DFT results

Formula	Space group	Functional	Remark	Result
rhombohedral Ni4Sn	R-3m	r2SCAN	another spin order may be lower	total spin moment per formula unit 2.14 μB
tetragonal Al9Ir2Sr	I41/amd	r2SCAN	-	total magnetic moment 0.00 μB per formula unit
MnBiSbO6	P312	SCAN	other calculations of this phase find no net moment	magnetic moment per formula unit 5.00 μB
trigonal AgCo4Cu2Ir	P3m1	LDA	another spin order may be lower	net moment 7.42 μB/formula unit
orthorhombic N3PaTi	Pnma	r2SCAN	-	net moment 0.00 μB/formula unit
tetragonal KRhSb	P4/nmm	r2SCAN+rVV10	-	magnetic moment per formula unit 0.00 μB
Lu3H2Te3F	P-62m	r2SCAN+rVV10	-	magnetic moment per formula unit 0.00 μB
rhombohedral Mg5N8Ta3	R-3m	r2SCAN	-	total magnetic moment per formula unit 0.00 μB
tetragonal CoGeY	P4/nmm	r2SCAN	-	net magnetic moment 0.00 μB per formula unit
Sr2Ag2Te	P-3m1	r2SCAN+rVV10	-	total spin moment 0.00 μB per formula unit
orthorhombic AuNbO4Tl2	Amm2	r2SCAN+rVV10	-	magnetic moment per formula unit 0.00 μB
cubic O4SZn	F-43m	r2SCAN	-	total magnetic moment per formula unit 0.00 μB
monoclinic Hg17Mg18MnS36	C2	r2SCANh	the magnetic order is undecided	total spin moment 5.00 μB per formula unit
tetragonal AuNi2	I4/mmm	HSE06	doubtful: it relaxed to a cell whose proportions differ from the given one's by over 8%; another spin order may be lower	magnetic moment 1.84 μB per formula unit
trigonal Co2Fe2NiPt	P-3m1	r2SCAN	another spin order may be lower	magnetic moment per formula unit 10.51 μB
cubic BaRhSi	P213	r2SCAN+rVV10	-	net moment 0.00 μB/formula unit
α′-Ga2S3	Cc	r2SCAN+D4	-	magnetic moment 0.00 μB per formula unit
monoclinic F2RuS	P21/c	r2SCAN+rVV10	the magnetic order is undecided	magnetic moment per formula unit 0.45 μB
trigonal La6SiTe5	P-3m1	r2SCAN+D4	-	total magnetic moment 0.00 μB per formula unit
orthorhombic Ag2BiF4I	Pnma	HSE06	-	magnetic moment 0.00 μB per formula unit
hexagonal MnPbSc	P-62m	r2SCAN	another spin order may be lower	magnetic moment 3.13 μB per formula unit
monoclinic In5Te	Cm	r2SCAN+rVV10	-	total spin moment 0.00 μB per formula unit
cubic Ca3PSb	Pm-3m	r2SCAN+rVV10	-	total magnetic moment 0.00 μB/formula unit
orthorhombic MnO4Zn3	Pmn21	r2SCAN+U	the magnetic order is undecided	magnetic moment per formula unit 5.00 μB